DFT results

Within r2SCAN+rVV10, W₃MoTe₆Se₂ (P-6m2) (at T = 600 K) is found to have a median group velocity v_g of the heat carriers in the most thermally resistive direction of 1.3 km s⁻¹ and a median τ_ph (heat carriers, lowest-κ direction) of 110 ps. Within HSE06, NaSrYH₆ (P3) is found to have a calculated minimum direct band gap of 4.73 eV and a calculated fundamental gap including spin–orbit effects of 4.06 eV. ZnBe₃P₂N₆ (P1) was studied in DD-RSH-CAM with spin-orbit coupling, where its calculated smallest vertical gap relative to the band gap E_g, both from DD-RSH-CAM equals 0.42 eV. RuP₂O₇(010) (P-1) (terminated by PO over O and O, from the bulk band edges) was studied in r2SCAN, where its valence band maximum below the vacuum level equals 7.25 eV. La₄AgAl (P2₁/m) was studied in r2SCAN, where its Drude plasma frequency equals 2.34 eV, its rms electron group velocity at E_F equals 2.39 ×10⁵ m/s, its ρ_0λ product equals 23.1 ×10⁻¹⁶ Ω m², its ω_p,min equals 2.10 eV, its plasma frequency along the direction where it is highest equals 2.53 eV and its resistivity–mean free path product along the best axis equals 19.8 ×10⁻¹⁶ Ω m². Within PBEsol, Ba₂Ir₂AgRhB₄ (C222) is found to have a lowest zone-center optical phonon frequency (negative if imaginary) of 75.55 1/cm. Within r2SCAN+rVV10 with HSE06 band edges, the rhombohedral Al₂O₃ (0001)/β-YSF (0001) heterointerface is found to have a valence band discontinuity ΔE_v (positive if higher in Al₂O₃) of -1.43 eV and a conduction band discontinuity ΔE_c (positive if higher in Al₂O₃) of 3.23 eV. SrCo2P2N (I4/mmm) was studied in r2SCAN + spin-orbit coupling, where its orbital magnetic moment of cobalt with spins along the a axis equals 0.001 μB. Within r2SCAN+U, Cu3TiO4 (C2/m) is found to have a shear elastic modulus of 36.8 GPa, an E of 99.1 GPa, a Poisson ratio (ν) of 0.35, a density of 5.29 g/cc, a bulk modulus of 74.5 GPa and a universal anisotropy index A^U of 5.9. Holes in Sr3(BO3)2 (R-3c) was studied in r2SCAN + spin-orbit coupling, where its thermopower at 600 K for a doping level of 1e+18 cm⁻³ equals 774 μV K⁻¹, its thermopower at 600 K for a doping level of 1e+19 cm⁻³ equals 576 μV K⁻¹, its thermopower at 600 K for a doping level of 1e+20 cm⁻³ equals 378 μV K⁻¹ and its thermopower at 600 K for a doping level of 1e+21 cm⁻³ equals 182 μV K⁻¹. Ru₃As₂ (P-3m1) was studied in optB86b-vdW, where its formation energy equals -0.01 eV per atom. NaTcRhP₂ (I-4m2) was studied in r2SCAN, where its calculated band gap equals 0.00 eV.